Calculated properties

## C₆FeN₂Ti₇ (No. 225)
r²SCAN results
total magnetic moment: 0.00 μB per formula unit

## Fe2PtNi (I-4m2)
PBEsol results
net moment per formula unit: 6.53 μB

## Cs5K2Fe2F11 (I4mm)
r2SCAN+U results
net magnetic moment: 0.00 μB per formula unit

## Co₃Cu₂La (No. 191)
PBEsol results
remark: other calculations of this phase find no net moment
total magnetic moment per formula unit: 3.50 μB